Task: estimate the r²SCAN+SOC result for rock-salt YBi (remark: The undoped crystal's own electrons and holes change the coefficient by 10 μV/K or more up to 10²¹ per cm³ at 300 K, up to 10²¹ at 600 K and up to 10²¹ at 900 K, and the second set's often at heavier doping and lower temperature too. Those values, of which some even have their sign reversed, hang on the overlap, and on giving electrons and holes the same relaxation time. r2SCAN can close a real gap. HSE06 gives these bands no gap).
Answer: undoped Seebeck coefficient at 300 K in the density-of-states scattering model 0 μV/K, undoped Seebeck coefficient at 600 K in the density-of-states scattering model 1 μV/K and undoped Seebeck coefficient at 900 K in the density-of-states scattering model 1 μV/K

Task: estimate the r²SCAN result for W9CoAl3C3 in P63/mmc, no. 194.
Answer: plasma energy 3.37 eV, rms band velocity at the Fermi level 3.54 ×10⁵ m/s, ρ0 × λ 17.5 ×10⁻¹⁶ Ω m², smallest intraband plasma frequency 2.96 eV, plasma frequency along the direction where it is highest 4.07 eV and ρ0λ along the best axis 13.2 ×10⁻¹⁶ Ω m²

Q: What does PET-OMat-S (machine-learned potential) give for Na2Mg2SbP in P4/nmm, no. 129 (2/2 SL)?
A: The second-order elastic constant C44 is 14.94 GPa, the Poisson's ratio (Hill) is 0.262, the longitudinal sound velocity vl (polycrystalline) is 4.475 km s⁻¹, the aggregate shear-wave velocity VS is 2.542 km s⁻¹ and the Debye temperature from elastic constants is 288.8 K.

Q: What does r²SCAN give for In2Ga2Al in P4/mbm, no. 127?
A: The absorption cross section per particle volume (C_abs/V) for a small sphere immersed in water, 400 to 700 nm is 3.9 μm²/μm³ and the absorption cross section per particle volume (C_abs/V) for a small sphere immersed in water, 700 to 1350 nm is 0.97 μm²/μm³.